Compound & Space group & Theory & PBEsol gap of the bands other than f, at the valence in the Hubbard-I limit [eV] \\
\hline
PdRhEu$_2$ & Amm2 & PBEsol & 0.0 \\